Simulation summary

DFT-PBEsol gives PtSe2 [P-3m1] a conventional cell volume (Z = 1) of 59.61 Å³.
AM05 predicts that Ru4TiW3 [I4/mmm, #139] has a conventional cell volume of 231.5 Å³ and a number of atoms in the cell of 16.
PET-OMat-S (machine-learned potential) gives rock-salt zirconium nitride [Fm-3m, #225] a conventional cell volume (8 atoms) of 97.07 Å³ and a volume per atom of 12.13 Å³.
HSE12 predicts that IrPbRhTi [I-4m2, #119] has a conventional cell volume (Z = 2) of 127.6 Å³ and a volume per atom of 15.95 Å³.